Compound & Symmetry & Method & Remark & Result \\
\hline
MgCoNiGa & F$\bar{4}$3m & r²SCAN & metallic, and in good metals electrons carry most of the heat & Pugh's ratio B/G 1.73; longitudinal wave speed c$_{L}$ 5.68 km s⁻¹; shear wave velocity 3.25 km s⁻¹; average sound speed v$_{avg}$ 3.61 km s⁻¹; Debye temperature (Θ$_{D}$) 462 K; glass limit of κ$_{lat}$ 1.3 W/m-K \\
Sr2BiAlS5 & Cmc21 & r²SCAN & - & r2SCAN gap without SOC 2.46 eV \\